Crystal & Space group & Case & Theory & Remark & Result \\
\hline
FeMnOTe & P2$_1$/m, no. 11 & at a temperature of 300 K & r²SCAN & metallic, and in good metals electrons carry most of the heat; the lattice part leaves out scattering by electrons, so may be too high & a-axis κ$_{ph}$ within one 100 nm crystallite 1.3 W/mK; lattice contribution to the thermal conductivity along b within one grain of size 100 nm 3.7 W/mK; c-axis lattice thermal conductivity of a single 100 nm grain 1.1 W/mK \\
Ir$_2$CdGe$_2$ & I4/mmm, no. 139 & - & LDA & - & DOS within ~0.2 eV of E$_F$ 0.285 states/eV per atom; C$_{11}$ 189.0 GPa; C$_{12}$ 195.7 GPa; C$_{13}$ 130.2 GPa; C$_{33}$ 263.5 GPa; C$_{44}$ -8.21 GPa \\
Ba$_3$SiO$_5$ & I4/mcm, no. 140 & - & r²SCAN & - & ΔE$_{hull}$ 0.0 meV/atom; E$_{coh}$ 5.93 eV atom⁻¹; mass density 5.75 g/cm^3 \\
AlZn$_2$Pt$_3$ & P-3m1, no. 164 & - & r²SCAN & - & Fermi-level DOS projected onto Pt 5d orbitals (per eV per Pt atom) 0.38; Fermi-level DOS projected onto Zn 3d orbitals (per eV per Zn atom) 0.009; Fermi-level DOS projected onto Al 3p orbitals (per eV per Al atom) 0.38 \\
Al$_4$InZn$_3$Sr$_2$ & P-4m2, no. 115 & - & r²SCAN & - & main component V$_{zz}$ of the EFG tensor at Sr 2.64 ×10²¹ V/m²; (V$_{xx}$ − V$_{yy}$)/V$_{zz}$ at the Sr site 0.32; magnitude of the Sr quadrupole coupling constant 19.5 MHz; highest Sr NQR frequency 3.22 MHz; main component V$_{zz}$ of the EFG tensor at In -8.76 ×10²¹ V/m²; (V$_{xx}$ − V$_{yy}$)/V$_{zz}$ at the In site 0.00 \\
cubic GaAs & - & C$_{\mathrm{As}}$–Cu$_{\mathrm{Ga}}$ pair & HSE06 & - & total magnetic moment in charge state -2 1 μ_B; total magnetic moment in charge state -3 0 μ_B \\
Sc$_3$SbSe$_2$ (10-1) & C2/c, no. 15 & top layer Sc$_3$SbSe$_2$, then Sc$_3$SbSe$_2$ & r²SCAN & - & surface energy per unit area 0.5 J/m2 \\
UHICl & R3m, no. 160 & - & r2SCAN+rVV10 & - & mean Bader effective charge Q$_B$ of U 1.90 e; mean Bader effective charge Q$_B$ of H -0.60 e; mean Bader effective charge Q$_B$ of I -0.57 e; mean Bader effective charge Q$_B$ of Cl -0.72 e \\
AcMg$_3$K$_2$F$_{12}$ & R-3m, no. 166 & - & r²SCAN & - & spontaneous magnetization 0.045 T; spin polarisation P(E$_F$) -100 % \\
ordered Rb$_{0.5}$K$_{1.5}$OsO$_3$ & P-3, no. 147 & - & r²SCAN & - & magnitude of the Os spin magnetic moment with spin-orbit coupling 0.69 μ_B; magnitude of the O spin magnetic moment with spin-orbit coupling 0.18 μ_B \\
Cd$_3$O$_2$Cl$_2$ & P2$_1$/c, no. 14 & - & r²SCAN & - & average electron effective mass 0.25 m_0 \\
K₂TiSi₆O₁₅ & P2₁, no. 4 & - & r²SCAN & - & Si–O nearest-neighbor distance 1.58 angstrom; Ti–O nearest-neighbor distance 1.91 angstrom; K–O nearest-neighbor distance 2.66 angstrom \\